Calculated properties

We ran r²SCAN on K2Si2O5 (Cmme) and found that its magnetic moment per formula unit is 0.00 μB.

When Li2MnSe2 (Pmn21, no. 31) is calculated with r²SCAN+rVV10, the magnetic moment per formula unit is 0.00 μB.

We ran r²SCAN on YFeAl (Imma, no. 74) (remark: the magnetic order is undecided) and found that its magnetic moment per formula unit is 0.00 μB.

We ran GGA-PBEsol on Sr2CuCoO6 (P4/mmm, no. 123) (remark: another spin order may be lower) and found that its magnetic moment per formula unit is 3.04 μB.